First-principles data

## Zr₄O in Pm3̄m, no. 221
MACE-MPA-0 (machine-learned potential) results
formation energy from the elements: -1.13 eV/atom

## HfNb₃Cr₈ in P3m1, no. 156
DFT (r2SCAN) results
spontaneous magnetization: 0.006 T
spin polarisation at the Fermi level: 0.0 %

## Nb₂H in C2/m, no. 12
DFT (PBEsol) results
formation energy from the elements: -0.18 eV/atom

## Al₂TiO₅ in Pnnm, no. 58, +1% isotropic strain within the (010) plane
GLLB-SC results
calculated minimum vertical band gap: 6.361 eV

## Ba₂Zn₃ in Immm, no. 71
DFT (r2SCAN) results
elastic shear modulus: 9.6 GPa
Young's modulus: 25.7 GPa
Poisson's ratio: 0.34
calculated density: 5.25 g/cm³
modulus of hydrostatic compression: 26.4 GPa
A^U: 6.4

## BaZn₅ in Cmcm, no. 63
DFT (r2SCAN) results
average phonon frequency of the Ba atoms: 83 cm⁻¹
average phonon frequency of the Zn atoms: 130 cm⁻¹

## LuGaO₃ in P6₃cm, no. 185
DFT (r2SCAN) results
u_rms,∥c(Lu, 298 K): 0.065 Å
root-mean-square displacement of lutetium perpendicular to the c axis at 298 K: 0.057 Å
u_rms,∥c(Ga, 298 K): 0.053 Å
root-mean-square displacement of gallium perpendicular to the c axis at 298 K: 0.064 Å
u_rms,∥c(O, 298 K): 0.066 Å
root-mean-square displacement of oxygen perpendicular to the c axis at 298 K: 0.071 Å

## NiSnSb in Pmn21, (100) surface, 10.3 Å film
DFT (LDA) results
DOS near EF (about ±0.2 eV): 0.564 states/eV per atom

## CrFe₂Ir in I4/mmm, no. 139
DFT (r2SCAN) results
mean atoms-in-molecules (AIM) basin volume for Cr: 10.3 Å^3
mean atoms-in-molecules (AIM) basin volume for Fe: 11.2 Å^3
mean atoms-in-molecules (AIM) basin volume for Ir: 19.4 Å^3

## Y₂Mo₃O₁₂ in Pba2, no. 32, electron transport
r2SCAN + spin-orbit coupling results
Seebeck coefficient at 900 K and a carrier concentration of 1e+18 cm⁻³: -712 uV/K
Seebeck coefficient at 900 K and a carrier concentration of 1e+19 cm⁻³: -513 uV/K
Seebeck coefficient at 900 K and a carrier concentration of 1e+20 cm⁻³: -315 uV/K
Seebeck coefficient at 900 K and a carrier concentration of 1e+21 cm⁻³: -120 uV/K

## MnRhPtGa in Pmmm, no. 47
DFT (r2SCAN) results
electronic density of states at the Fermi level N(EF): 0.28 per eV per atom

## VCuGaAl in Pmmm
DFT (r2SCAN) results
Vzz(Al): 2.46 ×10²¹ V/m²
asymmetry parameter of the electric field gradient at Al: 0.53
absolute value of eQV_zz/h at the aluminum nucleus: 8.70 MHz
frequency of the uppermost Al NQR line: 2.49 MHz